Co<sub>7</sub>CuN<sub>2</sub> (P4/mmm, #123) by GGA-PBEsol (remark: another spin order may be lower) → total magnetization per formula unit 9.96 μB
Lu2CoZrO6 (Fm-3m) by HSE (remark: another spin order may be lower) → total magnetization per formula unit 0.90 μB